Co2 Cs1 P2 (#139) was studied in r2SCAN, where its magnetic moment equals 0.00 μB/formula unit.